Simulation summary

At the DFT (r2SCAN) level, the a-Al2O3–NiV interface (remark: a learned potential made the glass; this method failed a lab check: effective work function on HfO₂) shows a gate electrode EWF of 4.28 eV. At the DFT (r2SCAN) level, the a-ZrO2–largely disordered AuTl interface, interfacial oxygen 4.5 nm⁻² (remark: a learned potential made the glass; this method failed its lab check) shows a gate electrode EWF of 5.145 eV. At the DFT (r2SCAN) level, Tl3Ir on amorphous Al2O3 (remark: a learned potential made the glass; this method failed a lab check: effective work function on HfO₂) shows a gate electrode EWF of 3.714 eV. At the DFT (r2SCAN) level, the a-SiO2–AuMn interface (remark: a learned potential made the glass) shows a gate electrode EWF of 4.570 eV, a vacuum work function of the electrode cleaved from the insulator of 4.757 eV and an unrelaxed W_sep of 0.178 J m⁻². At the DFT (r2SCAN) level, the a-SiO2–Ru3Pb interface (remark: a learned potential made the glass) shows a gate electrode EWF of 4.168 eV, a vacuum work function of the electrode cleaved from the insulator of 4.174 eV and an unrelaxed W_sep of 0.048 J m⁻². At the DFT (r2SCAN) level, the a-HfO2–crystalline Ti3Ir interface, interfacial oxygen 7 nm⁻² (remark: a learned potential made the glass; this method failed its lab check) shows a gate electrode EWF of 3.907 eV. At the DFT (r2SCAN) level, the a-Al2O3–crystalline Hf3Cd interface, interfacial oxygen 4.5 nm⁻² (remark: a learned potential made the glass; this method failed its lab check) shows a gate electrode EWF of 3.853 eV. At the DFT (r2SCAN) level, the a-ZrO2–ScSi3 interface (remark: a learned potential made the glass; this method failed a lab check: effective work function on HfO₂) shows a gate electrode EWF of 3.82 eV. At the DFT (r2SCAN) level, the a-ZrO2–Zr3Co interface (remark: a learned potential made the glass; this method failed a lab check: effective work function on HfO₂) shows a gate electrode EWF of 3.681 eV. At the DFT (r2SCAN) level, the a-HfO2–crystalline Nb interface (remark: a learned potential made the glass; this method failed its lab check) shows a gate electrode EWF of 3.741 eV. At the DFT (r2SCAN) level, GaRe on amorphous Al2O3 (remark: a learned potential made the glass; this method failed a lab check: effective work function on HfO₂) shows a gate electrode EWF of 4.068 eV. At the DFT (r2SCAN) level, crystalline LuZr on amorphous ZrO2 with 2 O/nm² between them (remark: a learned potential made the glass; this method failed its lab check) shows a gate electrode EWF of 3.572 eV.